C10H7FN2O2 (P21) | r2SCAN+rVV10 | electron effective mass: 5.80 electron masses
NaCeSeS (R3m) | r2SCAN+rVV10 | electron effective mass: 4.20 electron masses
Sr4BiAsI2 (P2/m) | r2SCAN+rVV10 | electron effective mass: 0.41 electron masses
CsHgAuS2 (Cmme) | r2SCAN+rVV10 | electron effective mass: 0.53 electron masses
C₁₂H₈CuIN₄ (P-1, triclinic) | r2SCAN+rVV10 | electron effective mass: 8.40 electron masses
SrCa3Te2S2 (Cmmm) | DFT-PBEsol | electron effective mass: 0.33 electron masses
Ba4 Li1 O12 Sb3 (Im-3m, cubic) | DFT-r2SCAN | electron effective mass: 0.40 electron masses
Ca1 Ga2 O6 Sn1 (R3, rhombohedral) | DFT-r2SCAN | electron effective mass: 0.28 electron masses
LiNO2·H2O (P21/c) | r2SCAN+rVV10 | electron effective mass: 8.40 electron masses
F6 Pa1 Rb1 (Cmme, orthorhombic) | DFT-r2SCAN (remark: doubtful) | electron effective mass: 7.06 electron masses
SrYAgS3 (Pnma) | DFT-r2SCAN | electron effective mass: 0.78 electron masses
KSbP2Se6 (P21) | r2SCAN+rVV10 | electron effective mass: 2.90 electron masses
Ag2VF6 (P42/mnm) | r2SCAN+U | electron effective mass: 27.00 electron masses
C₅H₅NO₃S (P2₁/c, monoclinic), pressure: 2 GPa | vdW-DF-C09 | electron effective mass: 1.94 electron masses
TlMnCrS3 (P21/m) | DFT-r2SCAN | electron effective mass: 1.20 electron masses
Al1 As4 B1 Ga1 In1 (I-4, tetragonal) | DFT-PBEsol | electron effective mass: 0.10 electron masses
C₁₀H₁₆N₁₀OS₂ (P-1, triclinic) | r2SCAN+rVV10 | electron effective mass: 6.90 electron masses
Cl1 Er1 O4 Sb2 (P4/mmm, tetragonal) | DFT-r2SCAN | electron effective mass: 0.29 electron masses
I6 Lu1 Sb1 (C2, monoclinic) | TPSS | electron effective mass: 1.06 electron masses
LaY3N4 (P2/c) | DFT-r2SCAN | electron effective mass: 0.25 electron masses
Cu₂C₄N₂H₄IBr (P1, triclinic) | r2SCAN+D3(BJ) (remark: doubtful: two programs disagree under rVV10) | electron effective mass: 2.25 electron masses
Ge1 S2 Se2 Sn1 (P2₁/m, monoclinic) | DFT (LDA) (remark: doubtful: the gap is so narrow that the bands may be inverted) | electron effective mass: 0.29 electron masses
S4 Ti1 Zr1 (P2/m, monoclinic) | HSE06+D3 | electron effective mass: 0.58 electron masses
Ca2 Mo1 Na3 O6 (C2/m, monoclinic) | r2SCAN+U | electron effective mass: 9.20 electron masses